{"formula": "Cd4PS2Cl", "sg": "I-4", "xc": "r2SCAN+rVV10", "unit-cell volume (Z = 2) [Å³]": 418.2}
{"formula": "Cu5 Te4", "sg": "R-3m", "xc": "r2SCAN+rVV10", "conventional cell volume (hexagonal axes, 54 atoms) [Å³]": 1155}
{"formula": "Au5 Sr1 Zn1", "sg": "I-4m2", "xc": "r2SCAN", "volume of the unit cell [Å³]": 275.1, "number of formula units Z": 2, "volume per atom [Å³]": 19.65}
{"formula": "cubic LaAlO3", "xc": "PBEsol", "volume of the unit cell [Å³]": 53.63, "number of atoms in the cell": 5}